DFT results

| compound | space group | method | R(450 nm) [%] | R(550 nm) [%] | R(633 nm) [%] | R(650 nm) [%] |
|---|---|---|---|---|---|---|
| tetragonal Cu<sub>4</sub>PdSi<sub>3</sub>Sr<sub>2</sub> | P-4m2 | DFT (r2SCAN) | 50 | 49 | 57 | 58 |
| monoclinic Cu<sub>2</sub>LaMg<sub>2</sub> | C2/m | DFT (r2SCAN) | 54 | 63 | 65 | 65 |
| tetragonal CaGa<sub>6</sub>Zn | P4/mmm | DFT (r2SCAN) | 64 | 66 | 64 | 63 |
| orthorhombic Ga<sub>4</sub>Mg<sub>4</sub>Sr<sub>3</sub> | Immm | DFT (r2SCAN) | 63 | 63 | 55 | 54 |
| orthorhombic GaPd<sub>3</sub>Sc | Cmcm | DFT (r2SCAN) | 39 | 48 | 50 | 51 |
| triclinic Pt<sub>4</sub>Rh<sub>4</sub>W | P1 | DFT (r2SCAN) | 72 | 73 | 73 | 73 |
| monoclinic Ge<sub>3</sub>NiPt<sub>2</sub> | C2/m | DFT (r2SCAN) | 54 | 57 | 57 | 58 |
| Zr2PdZn | I4/mmm | DFT (r2SCAN) | 42 | 53 | 65 | 66 |
| La4NiIr3 | Pmm2 | DFT (r2SCAN) | 57 | 59 | 58 | 58 |
| trigonal Si<sub>7</sub>Zr<sub>10</sub> | P-31m | DFT (r2SCAN) | 45 | 47 | 48 | 48 |
| hexagonal BiC<sub>2</sub>PbSc<sub>4</sub> | P-6m2 | DFT (r2SCAN) | 45 | 53 | 54 | 53 |
| TiIr6Ga5 | Immm | DFT (r2SCAN) | 49 | 51 | 50 | 51 |
| Mg2GaAl | P4/mmm | DFT (r2SCAN) | 83 | 78 | 74 | 72 |
| tetragonal CrRhV | P4/nmm | DFT (r2SCAN) | 60 | 60 | 61 | 61 |
| orthorhombic Ga<sub>4</sub>La<sub>2</sub>Pt<sub>5</sub> | Fmmm | DFT (r2SCAN) | 40 | 50 | 55 | 55 |
| orthorhombic IrMg<sub>3</sub> | Pnma | DFT (r2SCAN) | 58 | 59 | 59 | 59 |